{"formula": "Zn2AuPd6", "sg": "P4_2/mnm", "xc": "r2SCAN", "unscreened Drude plasma energy [eV]": 4.14, "smallest principal Drude plasma energy ħω_p [eV]": 2.99, "localized surface plasmon resonance quality factor −ε1/ε2 at 633 nm": 0.42, "solar absorptance αs (opaque) [%]": 35, "daylight transmittance of a 10 nm film [%]": 25, "hyperbolic window width [eV]": 0.00}